Calculated properties

1. orthorhombic VPb<sub>3</sub>Cl<sub>8</sub> (space group C222): r²SCAN+U+rVV10 E above hull 102 meV/atom, calculated density 4.22 g/cc, formation energy per atom including spin-orbit coupling -1.268 eV/atom
2. tetragonal HgCuRb<sub>2</sub>Cl<sub>6</sub> (space group I4/mmm): r²SCAN+U+rVV10 E above hull 10 meV/atom, calculated density 4.02 g/cc, formation energy per atom including spin-orbit coupling -1.384 eV/atom
3. Ruddlesden-Popper Cu<sub>2</sub>K<sub>3</sub>F<sub>7</sub>: r²SCAN+U E above hull 18 meV/atom, calculated density 3.63 g/cc
4. orthorhombic AlGaSr<sub>2</sub>Se<sub>5</sub> (space group Cmc2<sub>1</sub>): r²SCAN+rVV10 E above hull 67 meV/atom, cohesive energy per atom 4.20 eV/atom, calculated density 4.91 g/cc
5. tetragonal Mn<sub>2</sub>CaP<sub>2</sub> (space group I4/mmm): r²SCAN E above hull 68 meV/atom, cohesive energy per atom 3.98 eV/atom, calculated density 3.85 g/cc
6. tetragonal Mg<sub>2</sub>KCsP<sub>2</sub> (space group P4mm): r²SCAN+rVV10 E above hull 16 meV/atom, cohesive energy per atom 2.87 eV/atom, calculated density 2.91 g/cc
7. trigonal PdLiKF<sub>6</sub> (space group P312): r²SCAN E above hull 15 meV/atom, cohesive energy per atom 3.61 eV/atom, calculated density 3.26 g/cc
8. monoclinic GaInZnBr<sub>4</sub> (space group P2<sub>1</sub>/m): r²SCAN+rVV10 E above hull 63 meV/atom, cohesive energy per atom 2.67 eV/atom, calculated density 4.43 g/cc
9. tetragonal CoSrNa<sub>2</sub>O<sub>4</sub> (space group I-4): r²SCAN+U E above hull 54 meV/atom, calculated density 3.99 g/cc
10. orthorhombic CoAgF<sub>4</sub> (space group Cmmm): r²SCAN+U E above hull 27 meV/atom, calculated density 4.87 g/cc
11. cubic Mn<sub>3</sub>B<sub>7</sub>O<sub>13</sub>Br: r²SCAN+U E above hull 8 meV/atom, calculated density 3.80 g/cc
12. monoclinic Ti<sub>3</sub>Rb<sub>2</sub>O<sub>7</sub> (space group P2<sub>1</sub>/m): r²SCAN E above hull 16 meV/atom, cohesive energy per atom 5.97 eV/atom, calculated density 4.20 g/cc
13. Ca5SiO4(PO4)2 (space group P212121): r²SCAN E above hull 0.0 meV/atom, cohesive energy per atom 6.02 eV/atom, calculated density 3.07 g/cc; vs measured: Ca5SiO4(PO4)2 (silicocarnotite, Pnma): density 3.084 g/cm³
14. triclinic C<sub>22</sub>H<sub>30</sub>CuN<sub>4</sub>O<sub>14</sub>S<sub>2</sub> (space group P-1): r²SCAN+rVV10 E above hull 190 meV/atom, cohesive energy per atom 4.70 eV/atom, calculated density 1.76 g/cc
15. C12H8CoCuN8O4 (space group C2/c): r²SCAN+rVV10 E above hull 301 meV/atom, cohesive energy per atom 5.12 eV/atom, calculated density 1.77 g/cc
16. rhombohedral TcCdF<sub>6</sub> (space group R-3): r²SCAN E above hull 0.0 meV/atom, cohesive energy per atom 4.06 eV/atom, calculated density 4.67 g/cc
17. C26H38Cl2N2O4Ru2 (space group P-1): r²SCAN+rVV10 E above hull 161 meV/atom, cohesive energy per atom 4.63 eV/atom, calculated density 1.77 g/cc
18. K2Pa(PO4)2 (space group P-3): r²SCAN E above hull 0.0 meV/atom, cohesive energy per atom 5.71 eV/atom, calculated density 3.69 g/cc, formation energy per atom including spin-orbit coupling -2.821 eV/atom
19. Na6VH8 (space group Fm-3m): r²SCAN E above hull 0.0 meV/atom, cohesive energy per atom 2.28 eV/atom, calculated density 1.62 g/cc
20. monoclinic Na<sub>5</sub>GeP<sub>3</sub> (space group P2<sub>1</sub>/c): r²SCAN E above hull 0.0 meV/atom, cohesive energy per atom 2.64 eV/atom, calculated density 2.42 g/cc
21. monoclinic HfTlRbS<sub>3</sub> (space group P2<sub>1</sub>/m): r²SCAN+rVV10 E above hull 4 meV/atom, cohesive energy per atom 4.63 eV/atom, calculated density 6.04 g/cc, formation energy per atom including spin-orbit coupling -1.426 eV/atom
22. orthorhombic Fe<sub>2</sub>Rb<sub>3</sub>S<sub>4</sub> (space group Pnma): r²SCAN+rVV10 E above hull 0.0 meV/atom, cohesive energy per atom 3.86 eV/atom, calculated density 3.42 g/cc
23. KPr(SO4)2 (space group P-1): r²SCAN (remark: 4f levels left out) E above hull 0.0 meV/atom, calculated density 3.86 g/cc; vs measured: density 3.81 g/cm³ (pycnometry)
24. KCaPuCl6 (space group P-31c): r²SCAN+U E above hull 21 meV/atom, calculated density 3.03 g/cc